* SrNi2Ge [P6_3/mmc, #194]: r2SCAN meta-GGA cell volume V 152.2 Å³, number of formula units Z 2
* CaZnAsH [R-3m, #166]: GGA-PBEsol cell volume (hexagonal axes) 415.1 Å³, number of formula units Z 6
* wurtzite-derived ZnSiN2: r2SCAN meta-GGA unit cell volume 164.5 Å³, number of formula units Z 4, volume per atom 10.28 Å³
* Rb2InAlSe4 [Fddd]: r²SCAN+rVV10 cell volume 2100 Å³, number of formula units Z 8
* Rb2Mg2BiAs [Imma, #74]: HSE06 hybrid DFT cell volume V 786.8 Å³, number of atoms in the cell 24
* Na2Cr2SnS6 [C2/m, #12]: r2SCAN meta-GGA conventional cell volume (22 atoms) 448.1 Å³, volume per atom 20.37 Å³
* LiRuF6 [P312, #149]: PBEsol+U cell volume 96.39 Å³, number of formula units Z 1
* PbHgSeTe [P3m1]: PET-MAD-S 1.6 (machine-learned potential) conventional cell volume 451.9 Å³, number of atoms in the cell 12
* Li2AuGa [F-43m, #216]: PET-MAD-S 1.6 (machine-learned potential) cell volume 236.0 Å³, number of atoms in the cell 16
* In2Al3Ga3As8 [C2]: GGA-PBEsol conventional cell volume 774.2 Å³, number of formula units Z 2
* La2NiS [Cmcm, #63]: r²SCAN+rVV10 cell volume (Z = 4) 390.4 Å³
* AlTaO4 [P-42_1m, #113]: CHGNet 0.3.0 (machine-learned potential) volume of the unit cell (Z = 2) 131.6 Å³
* AgAl [Fd-3m, #227]: DFT-LDA volume of the unit cell (Z = 8) 259.2 Å³, volume per atom 16.20 Å³
* ScCoSn [Pnma, #62]: r2SCAN meta-GGA volume of the unit cell (12 atoms) 209.4 Å³, volume per atom 17.45 Å³
* GaAlN2 [Cm, #8]: PET-OMAD-S (machine-learned potential) unit cell volume 174.8 Å³, number of formula units Z 4, volume per atom 10.93 Å³
* NiAs-type PtSn [P6_3/mmc, #194]: revPBE unit cell volume (4 atoms) 84.80 Å³